With MS-PBEl, we obtain for the magnesium titanium tantalum nitride Mg$_{2}$TiTaN$_{4}$ [#10] an electronic DOS in a window of about ±0.2 eV centered on the Fermi energy of 0.234 states/eV per atom.
With DFT (PBEsol), we obtain for the osmium aluminum silicide Os$_{4}$Al$_{3}$Si [#123] an electronic DOS in a window of about ±0.2 eV centered on the Fermi energy of 0.567 states/eV per atom, an isotropic shear modulus μ (Hill approximation) of 133.8 GPa, a Hill-averaged Young's modulus of 343.4 GPa, a C$_{11}$ of 427.1 GPa, a C$_{12}$ of 193.1 GPa and a C$_{13}$ of 184.2 GPa.